Simulation summary

ZrK2F6 in C2/c, No. 15 was studied in r²SCAN, where its constant-volume heat capacity (Cv, 50 K) equals 44.1 J/(mol K), its constant-volume heat capacity (Cv, 100 K) equals 102.6 J/(mol K), its constant-volume heat capacity (Cv, 200 K) equals 168.3 J/(mol K), its constant-volume heat capacity (Cv, 298 K) equals 194.4 J/(mol K), its constant-volume heat capacity (Cv, 600 K) equals 216.0 J/(mol K) and its constant-volume heat capacity (Cv, 1000 K) equals 221.4 J/(mol K).
BeK2F4 in Pnma, No. 62 was studied in r²SCAN, where its constant-volume heat capacity (Cv, 50 K) equals 42.7 J/(mol K), its constant-volume heat capacity (Cv, 100 K) equals 85.4 J/(mol K), its constant-volume heat capacity (Cv, 200 K) equals 123.9 J/(mol K), its constant-volume heat capacity (Cv, 298 K) equals 142.1 J/(mol K), its constant-volume heat capacity (Cv, 600 K) equals 163.1 J/(mol K) and its constant-volume heat capacity (Cv, 1000 K) equals 170.1 J/(mol K).
Cd5HgO6 in C2/m, No. 12 was studied in r²SCAN, where its constant-volume heat capacity (Cv, 50 K) equals 73 J/(mol K), its constant-volume heat capacity (Cv, 100 K) equals 157 J/(mol K), its constant-volume heat capacity (Cv, 200 K) equals 240 J/(mol K), its constant-volume heat capacity (Cv, 298 K) equals 269 J/(mol K), its constant-volume heat capacity (Cv, 600 K) equals 290 J/(mol K) and its constant-volume heat capacity (Cv, 1000 K) equals 296 J/(mol K).
Within r2SCAN+U, NiBa4SbO8 in Cmmm, No. 65 is found to have a constant-volume heat capacity (Cv, 50 K) of 64 J/(mol K), a constant-volume heat capacity (Cv, 100 K) of 151 J/(mol K), a constant-volume heat capacity (Cv, 200 K) of 252 J/(mol K), a constant-volume heat capacity (Cv, 298 K) of 295 J/(mol K), a constant-volume heat capacity (Cv, 600 K) of 333 J/(mol K) and a constant-volume heat capacity (Cv, 1000 K) of 343 J/(mol K).
Al2Ag2Se3S in C2, No. 5 was studied in r²SCAN, where its constant-volume heat capacity (Cv, 50 K) equals 71.2 J/(mol K), its constant-volume heat capacity (Cv, 100 K) equals 120.8 J/(mol K), its constant-volume heat capacity (Cv, 200 K) equals 166.4 J/(mol K), its constant-volume heat capacity (Cv, 298 K) equals 182.4 J/(mol K), its constant-volume heat capacity (Cv, 600 K) equals 195.2 J/(mol K) and its constant-volume heat capacity (Cv, 1000 K) equals 197.6 J/(mol K).
Within r²SCAN, rocksalt CaS in Fm-3m, No. 225 is found to have a constant-volume heat capacity (Cv, 50 K) of 7.6 J/(mol K), a constant-volume heat capacity (Cv, 100 K) of 26.2 J/(mol K), a constant-volume heat capacity (Cv, 200 K) of 41.6 J/(mol K), a constant-volume heat capacity (Cv, 298 K) of 46.0 J/(mol K), a constant-volume heat capacity (Cv, 600 K) of 48.8 J/(mol K) and a constant-volume heat capacity (Cv, 1000 K) of 49.6 J/(mol K). Experiment gives CaS (Fm-3m) a heat capacity of 47 J/(mol K) (298 K).
Within r2SCAN+rVV10, BiSbTe2S in R3m, No. 160 is found to have a constant-volume heat capacity (Cv, 50 K) of 65.5 J/(mol K), a constant-volume heat capacity (Cv, 100 K) of 101.5 J/(mol K), a constant-volume heat capacity (Cv, 200 K) of 118.0 J/(mol K), a constant-volume heat capacity (Cv, 298 K) of 121.5 J/(mol K), a constant-volume heat capacity (Cv, 600 K) of 124.0 J/(mol K) and a constant-volume heat capacity (Cv, 1000 K) of 124.5 J/(mol K).
Within r²SCAN, AgYBaO3 in P21/m, No. 11 is found to have a constant-volume heat capacity (Cv, 50 K) of 39.0 J/(mol K), a constant-volume heat capacity (Cv, 100 K) of 72.0 J/(mol K), a constant-volume heat capacity (Cv, 200 K) of 112.2 J/(mol K), a constant-volume heat capacity (Cv, 298 K) of 129.0 J/(mol K), a constant-volume heat capacity (Cv, 600 K) of 144.0 J/(mol K) and a constant-volume heat capacity (Cv, 1000 K) of 147.6 J/(mol K).
Within r²SCAN, pyrite-type ZnSe2 is found to have a constant-volume heat capacity (Cv, 50 K) of 30.0 J/(mol K), a constant-volume heat capacity (Cv, 100 K) of 54.9 J/(mol K), a constant-volume heat capacity (Cv, 200 K) of 68.4 J/(mol K), a constant-volume heat capacity (Cv, 298 K) of 71.7 J/(mol K), a constant-volume heat capacity (Cv, 600 K) of 74.1 J/(mol K) and a constant-volume heat capacity (Cv, 1000 K) of 74.7 J/(mol K).
KH4F5 in I41/a, No. 88 was studied in r²SCAN, where its constant-volume heat capacity (Cv, 50 K) equals 58 J/(mol K), its constant-volume heat capacity (Cv, 100 K) equals 100 J/(mol K), its constant-volume heat capacity (Cv, 200 K) equals 135 J/(mol K), its constant-volume heat capacity (Cv, 298 K) equals 157 J/(mol K), its constant-volume heat capacity (Cv, 600 K) equals 194 J/(mol K) and its constant-volume heat capacity (Cv, 1000 K) equals 214 J/(mol K).
Within r²SCAN, Nb2InC MAX phase in P63/mmc is found to have a constant-volume heat capacity (Cv, 50 K) of 19.2 J/(mol K), a constant-volume heat capacity (Cv, 100 K) of 47.6 J/(mol K), a constant-volume heat capacity (Cv, 200 K) of 72.4 J/(mol K), a constant-volume heat capacity (Cv, 298 K) of 83.6 J/(mol K), a constant-volume heat capacity (Cv, 600 K) of 94.8 J/(mol K) and a constant-volume heat capacity (Cv, 1000 K) of 98.0 J/(mol K).
Within r²SCAN, In6PtGe2O9 in Fm-3m, No. 225 is found to have a constant-volume heat capacity (Cv, 50 K) of 83 J/(mol K), a constant-volume heat capacity (Cv, 100 K) of 193 J/(mol K), a constant-volume heat capacity (Cv, 200 K) of 311 J/(mol K), a constant-volume heat capacity (Cv, 298 K) of 367 J/(mol K), a constant-volume heat capacity (Cv, 600 K) of 423 J/(mol K) and a constant-volume heat capacity (Cv, 1000 K) of 439 J/(mol K).
Within r2SCAN+rVV10, CdAg2SiTe3Se in Cm, No. 8 is found to have a constant-volume heat capacity (Cv, 50 K) of 96.0 J/(mol K), a constant-volume heat capacity (Cv, 100 K) of 148.0 J/(mol K), a constant-volume heat capacity (Cv, 200 K) of 180.8 J/(mol K), a constant-volume heat capacity (Cv, 298 K) of 190.4 J/(mol K), a constant-volume heat capacity (Cv, 600 K) of 196.8 J/(mol K) and a constant-volume heat capacity (Cv, 1000 K) of 198.4 J/(mol K).
Within r²SCAN, MgP6N12H4 in Cmce, No. 64 is found to have a constant-volume heat capacity (Cv, 50 K) of 16 J/(mol K), a constant-volume heat capacity (Cv, 100 K) of 71 J/(mol K), a constant-volume heat capacity (Cv, 200 K) of 189 J/(mol K), a constant-volume heat capacity (Cv, 298 K) of 281 J/(mol K), a constant-volume heat capacity (Cv, 600 K) of 432 J/(mol K) and a constant-volume heat capacity (Cv, 1000 K) of 501 J/(mol K).
MoScCa2O6 in P21/c, No. 14 was studied in r2SCAN+U, where its constant-volume heat capacity (Cv, 50 K) equals 22 J/(mol K), its constant-volume heat capacity (Cv, 100 K) equals 77 J/(mol K), its constant-volume heat capacity (Cv, 200 K) equals 158 J/(mol K), its constant-volume heat capacity (Cv, 298 K) equals 196 J/(mol K), its constant-volume heat capacity (Cv, 600 K) equals 233 J/(mol K) and its constant-volume heat capacity (Cv, 1000 K) equals 243 J/(mol K).
Ti6Ba2O13 in C2/m, No. 12 was studied in r2SCAN+U, where its constant-volume heat capacity (Cv, 50 K) equals 55 J/(mol K), its constant-volume heat capacity (Cv, 100 K) equals 158 J/(mol K), its constant-volume heat capacity (Cv, 200 K) equals 319 J/(mol K), its constant-volume heat capacity (Cv, 298 K) equals 403 J/(mol K), its constant-volume heat capacity (Cv, 600 K) equals 487 J/(mol K) and its constant-volume heat capacity (Cv, 1000 K) equals 510 J/(mol K).